Simulation summary

- Ba₄PHS₂ (Imma): r2SCAN+rVV10 principal EFG component V_zz at the P site -0.94 ×10²¹ V/m², phosphorus electric field gradient (EFG) asymmetry parameter 0.55, principal EFG component V_zz at the H site 0.014 ×10²¹ V/m², hydrogen electric field gradient (EFG) asymmetry parameter 0.21, H NQCC (absolute value) 0.0009 MHz, highest NQR transition frequency for H 0.0008 MHz
- Cu(AsF6)2 (P-1), at 300 K: r2SCAN+rVV10 phonon thermal conductivity 1.5 W/(m·K), lattice thermal conductivity without isotope scattering 1.5 W/(m·K), lattice thermal conductivity at a grain size of 100 nm 1.4 W/(m·K), lattice thermal diffusivity (D_lat) 0.56 mm²/s, C_V per unit volume 2.74 MJ/(m³ K), heat-capacity-weighted anharmonic linewidth (% of frequency) 3.2
- BaSrInNbO6 (F-43m), holes: r2SCAN with spin–orbit coupling Seebeck coefficient α for a doping density of 1e+18/cm³ at 300 K 740 uV/K, Seebeck coefficient α for a doping density of 1e+19/cm³ at 300 K 542 uV/K, Seebeck coefficient α for a doping density of 1e+20/cm³ at 300 K 346 uV/K, Seebeck coefficient α for a doping density of 1e+21/cm³ at 300 K 162 uV/K
- (111) spinel CuIr₂S₄ surface, outermost layer a half layer of Ir, subsurface Cu: DFT (r2SCAN) shift of the outer Ir atoms toward the vacuum, relative to the slab midplane -0.15 Å
- Ca₇La₂SmLuO₉ (Cmmm): r2SCAN0 (remark: 4f levels left out) calculated energy gap 0.00 eV
- TiTaNb₂Ge₂ (P4mm): DFT-PBEsol lowest optical-branch frequency at the BZ center (negative for an imaginary mode) 78.82 cm-1
- Co₄Si (I4/m), in the ferromagnetic phase: DFT-PBEsol E_f -0.26 eV/atom
- TiTa₅Sn₂ (P4̄m2): DFT (r2SCAN) logarithmic volume derivative of the magnetic moment 8.03, K 174 GPa
- Al₄Cr₂O₉ (P3̄c1): r2SCAN+U volume per atom 8.9 A^3/atom
- Ag8In2Ga (C2/m): DFT (r2SCAN) N_4d(E_F) of Ag in states/(eV·Ag atom) 0.050, N_5s(E_F) of In in states/(eV·In atom) 0.099, N_5p(E_F) of In in states/(eV·In atom) 0.47, N_4s(E_F) of Ga in states/(eV·Ga atom) 0.099, N_4p(E_F) of Ga in states/(eV·Ga atom) 0.61
- MgHgZnSe₃ (Imm2): hybrid DFT (HSE06) E_f -0.85 eV/atom
- La₂Co₂Ge₂C (C2/m): DFT (r2SCAN) 44 component of the elastic stiffness tensor in Voigt notation 68.6 GPa, 55 component of the elastic stiffness tensor in Voigt notation 36.8 GPa, 66 component of the elastic stiffness tensor in Voigt notation 46.7 GPa, 15 component of the elastic stiffness tensor in Voigt notation -2.4 GPa, 25 component of the elastic stiffness tensor in Voigt notation 7.2 GPa, 35 component of the elastic stiffness tensor in Voigt notation -26.0 GPa
- SnGe5Si2 (Cmm2), +1.5% biaxial strain in the (001) plane: GFN1-xTB (tight binding) volume per atom 24.9 A^3/atom
- Mn₃TiSe₆ (R3): DFT (r2SCAN) maximum phonon frequency 232 cm-1, average phonon frequency ⟨ω⟩ 141 cm-1, Debye temperature from the mean phonon frequency 270 K, widest phononic band gap 0 cm-1, zero-point energy 26.2 meV per atom, constant-volume specific heat capacity at 298 K 0.348 J/g·K
- Mn₂Cr₃AlSe₈ (R3̄m): hybrid DFT (HSE06) calculated energy gap 1.17 eV
- Zr₆SnSb (Amm2): DFT (r2SCAN) worst-axis ρ_0λ 26.7 ×10⁻¹⁶ Ω m²